Formula	Symmetry	Functional	Remark	Resistivity due to electron-phonon scattering at 300 K [μΩ-cm]	Phonon-limited electron mean free path at 300 K [nm]
Mn₅FeBi₃Sb₃	R3	phonons alone in PBEsol, with the spins held in order, at 300 K	relaxed again to a volume 11% smaller than its try's	26.43	7.4